r2SCAN+rVV10 gives BaIrSb2 (space group Cmcm) a bare plasma frequency ω_pl of 3.54 eV, an rms electron group velocity at E_F of 5.98 ×10⁵ m/s, a product of electrical resistivity ρ and carrier mean free path λ of 24.6 ×10⁻¹⁶ Ω m², a plasma frequency along the direction where it is lowest of 2.72 eV, a ħω_p (max) of 4.52 eV and a ρλ along the most favorable axis of 16.4 ×10⁻¹⁶ Ω m². DFT (r2SCAN) gives HfMoAg (space group P4/nmm) a bare plasma frequency ω_pl of 4.35 eV, an rms electron group velocity at E_F of 5.44 ×10⁵ m/s, a product of electrical resistivity ρ and carrier mean free path λ of 14.7 ×10⁻¹⁶ Ω m², a plasma frequency along the direction where it is lowest of 3.84 eV, a ħω_p (max) of 4.59 eV and a ρλ along the most favorable axis of 13.7 ×10⁻¹⁶ Ω m². DFT (r2SCAN) predicts that Pd4Pt5Ga4 (space group I4/m) has a bare plasma frequency ω_pl of 3.57 eV, an rms electron group velocity at E_F of 4.32 ×10⁵ m/s, a product of electrical resistivity ρ and carrier mean free path λ of 19.2 ×10⁻¹⁶ Ω m², a plasma frequency along the direction where it is lowest of 3.39 eV, a ħω_p (max) of 3.66 eV and a ρλ along the most favorable axis of 18.2 ×10⁻¹⁶ Ω m². DFT (r2SCAN) predicts that LaYSc (space group P4/nmm) has a bare plasma frequency ω_pl of 2.59 eV, an rms electron group velocity at E_F of 2.42 ×10⁵ m/s, a product of electrical resistivity ρ and carrier mean free path λ of 20.1 ×10⁻¹⁶ Ω m², a plasma frequency along the direction where it is lowest of 1.06 eV, a ħω_p (max) of 3.08 eV and a ρλ along the most favorable axis of 14.2 ×10⁻¹⁶ Ω m². DFT (r2SCAN) gives Y3Cu4Zn4 (space group Immm) a bare plasma frequency ω_pl of 4.12 eV, an rms electron group velocity at E_F of 3.96 ×10⁵ m/s, a product of electrical resistivity ρ and carrier mean free path λ of 12.7 ×10⁻¹⁶ Ω m², a plasma frequency along the direction where it is lowest of 3.56 eV, a ħω_p (max) of 4.89 eV and a ρλ along the most favorable axis of 9.07 ×10⁻¹⁶ Ω m². DFT (r2SCAN) predicts that BaInAl (space group Pnma) has a bare plasma frequency ω_pl of 1.80 eV, an rms electron group velocity at E_F of 5.12 ×10⁵ m/s, a product of electrical resistivity ρ and carrier mean free path λ of 83.5 ×10⁻¹⁶ Ω m², a plasma frequency along the direction where it is lowest of 1.43 eV, a ħω_p (max) of 2.26 eV and a ρλ along the most favorable axis of 58.1 ×10⁻¹⁶ Ω m². DFT (r2SCAN) predicts that SrAgZn (space group Pnma) has a bare plasma frequency ω_pl of 4.46 eV, an rms electron group velocity at E_F of 5.86 ×10⁵ m/s, a product of electrical resistivity ρ and carrier mean free path λ of 15.5 ×10⁻¹⁶ Ω m², a plasma frequency along the direction where it is lowest of 3.45 eV, a ħω_p (max) of 5.41 eV and a ρλ along the most favorable axis of 11.0 ×10⁻¹⁶ Ω m². DFT (r2SCAN) gives Mg3Cu2 (space group R-3) a bare plasma frequency ω_pl of 5.82 eV, an rms electron group velocity at E_F of 8.19 ×10⁵ m/s, a product of electrical resistivity ρ and carrier mean free path λ of 12.5 ×10⁻¹⁶ Ω m², a plasma frequency along the direction where it is lowest of 5.43 eV, a ħω_p (max) of 6.54 eV and a ρλ along the most favorable axis of 10.3 ×10⁻¹⁶ Ω m². DFT (r2SCAN) gives Hf3Fe2Au (space group P4/mmm) a bare plasma frequency ω_pl of 3.98 eV, an rms electron group velocity at E_F of 4.49 ×10⁵ m/s, a product of electrical resistivity ρ and carrier mean free path λ of 15.3 ×10⁻¹⁶ Ω m², a plasma frequency along the direction where it is lowest of 1.59 eV, a ħω_p (max) of 4.75 eV and a ρλ along the most favorable axis of 10.9 ×10⁻¹⁶ Ω m². DFT (r2SCAN) predicts that Pd3CuZn12 (space group P4/mmm) has a bare plasma frequency ω_pl of 7.96 eV, an rms electron group velocity at E_F of 11.4 ×10⁵ m/s, a product of electrical resistivity ρ and carrier mean free path λ of 9.13 ×10⁻¹⁶ Ω m², a plasma frequency along the direction where it is lowest of 7.65 eV, a ħω_p (max) of 8.11 eV and a ρλ along the most favorable axis of 8.74 ×10⁻¹⁶ Ω m². DFT (r2SCAN) gives La4CoBi (space group C2/c) a bare plasma frequency ω_pl of 1.95 eV, an rms electron group velocity at E_F of 2.55 ×10⁵ m/s, a product of electrical resistivity ρ and carrier mean free path λ of 35.2 ×10⁻¹⁶ Ω m², a plasma frequency along the direction where it is lowest of 1.42 eV, a ħω_p (max) of 2.39 eV and a ρλ along the most favorable axis of 26.0 ×10⁻¹⁶ Ω m². DFT (r2SCAN) gives Pd8GaAl2 (space group Immm) a bare plasma frequency ω_pl of 4.53 eV, an rms electron group velocity at E_F of 6.14 ×10⁵ m/s, a product of electrical resistivity ρ and carrier mean free path λ of 15.9 ×10⁻¹⁶ Ω m², a plasma frequency along the direction where it is lowest of 4.02 eV, a ħω_p (max) of 5.19 eV and a ρλ along the most favorable axis of 12.9 ×10⁻¹⁶ Ω m².